DFT results

We ran hybrid DFT (HSE06) on tetragonal PdAu4Ag3 intermetallic in I4/mmm, No. 139 (+1.2% biaxial strain in the (001) plane) and found that its calculated band gap is 0.00 eV.

When HfTi3Si2C6 in P3m1 (+2.4% uniaxial strain along [11-20]) is calculated with DFT (PBEsol), the calculated band gap is 0.76 eV.

When monoclinic ordered Mg0.5Zn0.5GeAs2 in Pc, No. 7 is calculated with HISS, the calculated band gap is 1.65 eV.

When orthorhombic BaNb2F11 (barium niobium fluoride) in Ibam, No. 72 is calculated with hybrid DFT (HSE06), the calculated band gap is 0.00 eV.

We ran hybrid DFT (HSE06) on tetragonal AgCuCdGeSe4 in I-4, No. 82 and found that its calculated band gap is 0.82 eV.

We ran DFT (r2SCAN) on tetragonal LuRu2Si2 (lutetium ruthenium silicide) in I4/mmm, No. 139 and found that its calculated band gap is 0.00 eV.

When the (100) surface of tetragonal zircon BiVO4 in I41/amd (11.0 Å film) is calculated with hybrid DFT (HSE06), the calculated band gap is 3.81 eV.

When cubic Rb2NaInH6 (rubidium sodium indium hydride) in Fm-3m, No. 225 is calculated with DFT (r2SCAN), the calculated band gap is 1.72 eV.

We ran r2SCAN+U on rhombohedral Hf2TaV3O14 (hafnium tantalum vanadium oxide) in R-3, No. 148 and found that its calculated band gap is 3.04 eV.

We ran hybrid DFT (HSE06) on CaU(PO4)2 in Pnma and found that its calculated band gap is 3.24 eV.

When monoclinic MgMn4O8 (magnesium manganese oxide) in C2/m, No. 12 is calculated with hybrid DFT (HSE06), the calculated band gap is 2.56 eV.

We ran hybrid DFT (HSE06) on trigonal Sc3As2P in P-3m1, No. 164 and found that its calculated band gap is 0.00 eV.